Computed values

[DFT (r2SCAN)] trigonal K2Pb2Ti2O7 (P-3, #147): field gradient Vzz (Ti) = 3.65 ×10²¹ V/m², field gradient's asymmetry (Ti) = 0.00, quadrupole coupling size (Ti) = 21.8 MHz, highest NQR line (Ti) = 4.67 MHz
[r2SCAN+U] orthorhombic TlMnAlF6 (Imma, #74): field gradient Vzz (Al) = 1.29 ×10²¹ V/m², field gradient's asymmetry (Al) = 0.01, quadrupole coupling size (Al) = 4.57 MHz, highest NQR line (Al) = 1.37 MHz
[DFT (r2SCAN)] monoclinic HfNiZn11 (C2/m, #12): field gradient Vzz (Hf) = -6.37 ×10²¹ V/m², field gradient's asymmetry (Hf) = 0.25, quadrupole coupling size (Hf) = 519 MHz, highest NQR line (Hf) = 111 MHz, field gradient Vzz (Ni) = 1.33 ×10²¹ V/m², field gradient's asymmetry (Ni) = 0.33
[DFT (r2SCAN)] monoclinic Ag2CdSiSe2S2 (C2, #5): field gradient Vzz (Ag) = -5.61 ×10²¹ V/m², field gradient's asymmetry (Ag) = 0.18, field gradient Vzz (Cd) = 8.59 ×10²¹ V/m², field gradient's asymmetry (Cd) = 0.03, field gradient Vzz (Si) = -0.50 ×10²¹ V/m², field gradient's asymmetry (Si) = 0.78
[DFT (r2SCAN)] Au2InBi (Pm): field gradient Vzz (In) = -4.24 ×10²¹ V/m², field gradient's asymmetry (In) = 0.07, quadrupole coupling size (In) = 79.2 MHz, highest NQR line (In) = 13.2 MHz, field gradient Vzz (Bi) = 2.84 ×10²¹ V/m²
[r2SCAN+rVV10] CuGa3As2Te2 (P-4m2): field gradient Vzz (Cu) = -1.53 ×10²¹ V/m², field gradient's asymmetry (Cu) = 0.00, quadrupole coupling size (Cu) = 8.13 MHz, highest NQR line (Cu) = 4.06 MHz, field gradient Vzz (As) = -1.41 ×10²¹ V/m², field gradient's asymmetry (As) = 0.51
[DFT (r2SCAN)] tetragonal PdCrSnO6 (P42nm, #102): field gradient Vzz (Cr) = -9.16 ×10²¹ V/m², field gradient's asymmetry (Cr) = 0.35, quadrupole coupling size (Cr) = 33.2 MHz, highest NQR line (Cr) = 16.9 MHz, field gradient Vzz (Sn) = 6.26 ×10²¹ V/m², field gradient's asymmetry (Sn) = 0.51
[DFT (r2SCAN)] triclinic NaRu2(P2O7)2 (P-1, #2): field gradient Vzz (Na) = -1.72 ×10²¹ V/m², field gradient's asymmetry (Na) = 0.57, quadrupole coupling size (Na) = 4.32 MHz, highest NQR line (Na) = 2.27 MHz
[r2SCAN+rVV10] monoclinic RbPaBr5 (C2/c, #15): field gradient Vzz (Rb) = -2.32 ×10²¹ V/m², field gradient's asymmetry (Rb) = 0.41, quadrupole coupling size (Rb) = 7.48 MHz, highest NQR line (Rb) = 3.84 MHz
[DFT (r2SCAN)] K2MnCr2S6 (C2/m): field gradient Vzz (K) = -3.07 ×10²¹ V/m², field gradient's asymmetry (K) = 0.06, quadrupole coupling size (K) = 4.47 MHz, highest NQR line (K) = 2.24 MHz, field gradient Vzz (Mn) = 0.95 ×10²¹ V/m², field gradient's asymmetry (Mn) = 0.39
[DFT (r2SCAN)] orthorhombic Hf2TaC3 (Pnma, #62): field gradient Vzz (Ta) = 6.21 ×10²¹ V/m², field gradient's asymmetry (Ta) = 0.89, quadrupole coupling size (Ta) = 476 MHz, highest NQR line (Ta) = 93.3 MHz
[DFT (r2SCAN)] Mg3Ga2Al3 (P63/mmc): field gradient Vzz (Ga) = -6.03 ×10²¹ V/m², field gradient's asymmetry (Ga) = 0.00, quadrupole coupling size (Ga) = 24.9 MHz, highest NQR line (Ga) = 12.5 MHz, field gradient Vzz (Al) = -0.77 ×10²¹ V/m², field gradient's asymmetry (Al) = 0.50
[DFT (r2SCAN)] hexagonal BaPd3Ga2 (P6/mmm, #191): field gradient Vzz (Ba) = 12.0 ×10²¹ V/m², field gradient's asymmetry (Ba) = 0.00, quadrupole coupling size (Ba) = 68.6 MHz, highest NQR line (Ba) = 34.3 MHz, field gradient Vzz (Pd) = 6.51 ×10²¹ V/m², field gradient's asymmetry (Pd) = 0.54
[DFT (r2SCAN)] Zr2Ni3PtSi4 (P-4m2): field gradient Vzz (Zr) = 2.30 ×10²¹ V/m², field gradient's asymmetry (Zr) = 0.06, quadrupole coupling size (Zr) = 9.80 MHz, highest NQR line (Zr) = 2.94 MHz
[r2SCAN+U] triclinic AuNp(PO4)2 (P-1, #2): field gradient Vzz (P) = -3.07 ×10²¹ V/m², field gradient's asymmetry (P) = 0.35
[DFT (r2SCAN)] YMg3Ni8 (R3m): field gradient Vzz (Y) = -0.82 ×10²¹ V/m², field gradient's asymmetry (Y) = 0.00
[DFT (r2SCAN)] orthorhombic LaYS3 (Pnma, #62): field gradient Vzz (La) = -8.24 ×10²¹ V/m², field gradient's asymmetry (La) = 0.19, quadrupole coupling size (La) = 41.0 MHz, highest NQR line (La) = 8.77 MHz, field gradient Vzz (Y) = 2.91 ×10²¹ V/m², field gradient's asymmetry (Y) = 0.79
[DFT (r2SCAN)] monoclinic Rh4Ge3Sb (Pm, #6): field gradient Vzz (Sb) = -13.7 ×10²¹ V/m², field gradient's asymmetry (Sb) = 0.07, quadrupole coupling size (Sb) = 180 MHz, highest NQR line (Sb) = 53.8 MHz
[DFT (r2SCAN)] RuRhInSn (Pmmm): field gradient Vzz (Ru) = -2.61 ×10²¹ V/m², field gradient's asymmetry (Ru) = 0.82, quadrupole coupling size (Ru) = 29.0 MHz, highest NQR line (Ru) = 7.90 MHz, field gradient Vzz (Rh) = 1.55 ×10²¹ V/m², field gradient's asymmetry (Rh) = 0.58
[r2SCAN+rVV10] monoclinic AlCrTe4 (P2/m, #10): field gradient Vzz (Al) = 0.36 ×10²¹ V/m², field gradient's asymmetry (Al) = 0.67, quadrupole coupling size (Al) = 1.28 MHz, highest NQR line (Al) = 0.357 MHz, field gradient Vzz (Cr) = -0.90 ×10²¹ V/m², field gradient's asymmetry (Cr) = 0.80
[DFT (r2SCAN)] LaAuAsO (P4/nmm): field gradient Vzz (La) = 10.9 ×10²¹ V/m², field gradient's asymmetry (La) = 0.00, quadrupole coupling size (La) = 54.0 MHz, highest NQR line (La) = 11.6 MHz, field gradient Vzz (As) = -5.64 ×10²¹ V/m², field gradient's asymmetry (As) = 0.00
[r2SCAN+U] triclinic Cs2KNp2O7 (P-1, #2): field gradient Vzz (K) = -0.42 ×10²¹ V/m², field gradient's asymmetry (K) = 0.07, quadrupole coupling size (K) = 0.617 MHz, highest NQR line (K) = 0.309 MHz
[DFT (r2SCAN)] orthorhombic WNi2 (Immm, #71): field gradient Vzz (W) = -3.39 ×10²¹ V/m², field gradient's asymmetry (W) = 0.03, field gradient Vzz (Ni) = 2.83 ×10²¹ V/m², field gradient's asymmetry (Ni) = 0.80, quadrupole coupling size (Ni) = 11.1 MHz, highest NQR line (Ni) = 6.09 MHz
[r2SCAN+rVV10] rhombohedral Y8Si3Te3S (R-3m, #166): field gradient Vzz (Si) = 0.44 ×10²¹ V/m², field gradient's asymmetry (Si) = 0.79, field gradient Vzz (Te) = -4.65 ×10²¹ V/m², field gradient's asymmetry (Te) = 0.18, field gradient Vzz (S) = 0.17 ×10²¹ V/m², field gradient's asymmetry (S) = 0.00